## barium platinum iridium nitride (Ba2PtIrN2) (Pmmm, #47)
r2SCAN results
highest phonon energy: 100 meV

## cesium rubidium lithium selenide (CsRbLi2Se2) (P4mm, #99)
PBEsol results
static dielectric constant: 8.9

## Ru3Sn7 intermetallic (Im-3m, #229)
r2SCAN results
interband ε2 (3 eV): 20
interband ε2 (5 eV): 17

## holmium cobalt carbide (HoCoC2) (Amm2, #38)
r2SCAN results
volume: 11.7 Å³/atom